First-principles data

According to r²SCAN+rVV10 with HSE06 band edges, O replacing As in BaGa₂As₂ (P2₁/c) (Wyckoff 4e, fractional coordinates (0.29, 0.11, 0.97), defect formation energy minimized over allowed chemical potentials) has a formation energy with Fermi level at valence band top (charge +1) of 1.17 eV, a formation energy with Fermi level at valence band top (charge -1) of 2.80 eV, a formation energy with Fermi level at valence band top (charge -2) of 4.28 eV and a formation energy with Fermi level at valence band top (charge -3) of 5.77 eV.
According to r²SCAN+rVV10, Ca(H₂SO₄)₂(HSO₄)₂ (P-1) has an elastic constant (C11) of 25.9 GPa, an elastic constant (C12) of 23.6 GPa, an elastic constant (C13) of 9.9 GPa, an elastic constant (C22) of 57.6 GPa, an elastic constant (C23) of 12.2 GPa and an elastic constant (C33) of 22.0 GPa.
According to r²SCAN, BaSr3Zn4 (P4/mmm) has a width of hyperbolic range of 0.00 eV and a mean interband ε2 from 800 to 2500 nm of 29.
According to r²SCAN, the (10-10) surface of TmCo3B2 (P6/mmm) (ending in B over 2 Co) has a work function of 5.4 eV.
According to r²SCAN with HSE06 band edges, Cd on Cu's site in Cu2CdSnS4 (Pmn21) (in the growth that favours it most) has a formation energy with Fermi level in mid gap of 0.36 eV.
At the r²SCAN+rVV10 level, PbSnTe₂ (R3m) shows a thermal pressure at 300 K (a) of 1.3 MPa/K, a thermal pressure at 300 K (b) of 1.3 MPa/K and a thermal pressure at 300 K (c) of 0.65 MPa/K.
According to GGA-PBEsol, ε-manganese (at 10 GPa, starting from hcp) (remark: doubtful) has a mean Fermi velocity of 3.075 10⁵ m/s.
According to r²SCAN+D3(BJ), AuInTe2 (I-42d) has a calculated band gap of 0.0 eV.